Simulation summary

Ni5In (space group P-62m, No. 189) | PBEsol (remark: another spin order may be lower) | total magnetic moment 1.36 μB/formula unit
CrAsO4 (chromium arsenate) (space group Cm, No. 8) | r²SCAN+U (remark: the magnetic order is undecided) | total magnetic moment 1.00 μB/formula unit